Formula, Space group, Method, Result
BaN2Si, No. 64, r2SCAN+rVV10, cell volume (32 atoms) 481.9 Å³; volume per atom 15.06 Å³
strontium selenate, No. 88, r2SCAN+D4, cell volume 330.3 Å³; number of atoms in the cell 24
AsNaRh, No. 198, SevenNet-0 (machine-learned potential), cell volume (12 atoms) 263.4 Å³
Ba2LuNbO6, No. 87, DFT-HSE06, cell volume 293.6 Å³; number of formula units Z 2; volume per atom 14.68 Å³
CoCuAl, Imma, DFT-PBEsol, cell volume (Z = 4) 146.5 Å³
AgCsSe, No. 129, DFT-HSE06, cell volume 187.4 Å³; number of formula units Z 2
tetragonal SrTiO3, I4/mcm, DFT-HSE06, cell volume (20 atoms) 236.0 Å³
F2Rb6STe, No. 225, DFT (LDA), cell volume (Z = 4) 1159 Å³
MgPb3Se5Sn, No. 160, N12, "cell volume (hexagonal axes, Z = 3) 801.5 Å³; volume per atom 26.72 Å³"
cupric oxide, No. 131, DFT-PBEsol, cell volume 42.84 Å³; number of formula units Z 2
Ag3F7Sn, No. 8, DFT-r2SCAN, cell volume 311.9 Å³; number of atoms in the cell 22; volume per atom 14.18 Å³
Sn3Ti2, No. 64, DFT-r2SCAN, cell volume (Z = 8) 837.6 Å³; volume per atom 20.94 Å³
Ir2NiSi, No. 140, DFT-r2SCAN, cell volume 207.4 Å³; number of atoms in the cell 16
CuZnSb, Cmcm, rVV10, cell volume (Z = 4) 240.9 Å³
Al6Ga2Ru, No. 189, PET-OMat-S (machine-learned potential), cell volume (9 atoms) 146.9 Å³; volume per atom 16.32 Å³
Co6TaW, No. 25, DFT-PBEsol, cell volume (8 atoms) 91.46 Å³
Co3NiSi8, R-3m, GFN1-xTB (tight binding), cell volume (hexagonal axes) 500.8 Å³; number of atoms in the cell 36
CuNb2, No. 129, DFT-HSE06, cell volume 96.39 Å³; number of atoms in the cell 6
Co2Cu3Zr3, No. 189, DFT-r2SCAN, cell volume (8 atoms) 124.8 Å³; volume per atom 15.60 Å³
CuPdSn4, No. 123, r2SCAN+SOC, cell volume (Z = 1) 134.4 Å³
Ni2RhTe6, No. 162, DFT-r2SCAN, cell volume (Z = 1) 217.6 Å³
AgNiPdZn, No. 8, DFT-PBE, cell volume 116.4 Å³; number of atoms in the cell 8
AuBBa2Pd6, No. 166, DFT-r2SCAN, "cell volume (hexagonal axes, 30 atoms) 601.5 Å³"
ordered In0.4Al0.6Sb0.4As0.6, No. 160, optB88-vdW, cell volume (hexagonal axes) 859.5 Å³; number of atoms in the cell 30